DFT results

Compound  Symmetry  Case  Theory  V/N [Å³ per atom]
orthorhombic CsMnN2  Cmce, orthorhombic  -  r2SCAN meta-GGA  19.0
tetragonal Pd2AuZn3  P4/mmm, tetragonal  (001) biaxial strain, ε = +0.5%  optB86b-vdW  14.7